Calculated properties

Within r2SCAN+rVV10, RbPbPS4 [No. 19] is found to have a pressure coefficient of the band gap dE_g/dP of -57.2 meV/GPa, a calculated volumetric deformation potential of the energy gap of 1.12 eV and a bulk modulus −V(∂P/∂V) of 19.5 GPa.